Calculated properties

Calculations on Be2SeS (space group P-4m2) with r2SCANh yield a magnetic moment per formula unit of 0.00 μB.

With r2SCAN, we obtain for the cesium yttrium nickel arsenide CsYNi4As4 (space group P4/nmm) a magnetic moment per formula unit of 0.00 μB.

Calculations on Cd4Te3Se (space group I-42m) with HSE06 yield a magnetic moment per formula unit of 0.00 μB.

With LDA, we obtain for the hafnium niobium carbide HfNb3C4 (space group Pm-3m) a magnetic moment per formula unit of 0.00 μB.

With r2SCAN+rVV10, we obtain for Ho5O5Br3Cl2 (space group P4/n) (remark: 4f moments left out) a magnetic moment per formula unit of 0.00 μB.

Calculations on NbMnB2 (space group Amm2) with PBE (remark: another spin order may be lower) yield a magnetic moment per formula unit of 1.93 μB.

Calculations on intermetallic TiMn2Ga5 (space group I4/mmm) with HISS yield a magnetic moment per formula unit of 6.43 μB.

With r2SCAN, we obtain for Mn2SeTe (space group P4mm) (remark: another spin order may be lower) a magnetic moment per formula unit of 4.82 μB.